- monoclinic GdScCl6 in C2: r2SCAN+rVV10 hole density of states mass 1.8 m_e, effective density of valence states at 300 K 6.3e+19 per cm³, distance to the next valence band of its spin 0.14 eV, distance to the valence top of the other spin 0.12 eV
- C4H12N2O10Se2V2 in P21/c: r2SCAN+rVV10 hole density of states mass 7.2 m_e, effective density of valence states at 300 K 4.8e+20 per cm³, distance to the next valence band 0.00 eV
- orthorhombic CoSBr in Pmmn: r2SCAN+rVV10 hole density of states mass 1.6 m_e, effective density of valence states at 300 K 4.9e+19 per cm³, distance to the next valence band 0.21 eV
- monoclinic C5H6AgNO3 in P21/c: r2SCAN+rVV10 hole density of states mass 18 m_e, effective density of valence states at 300 K 2e+21 per cm³, distance to the next valence band 0.00 eV
- pharmacolite (CaHAsO4·2H2O): r2SCAN+rVV10 hole density of states mass 14 m_e, effective density of valence states at 300 K 1.4e+21 per cm³, distance to the next valence band 0.01 eV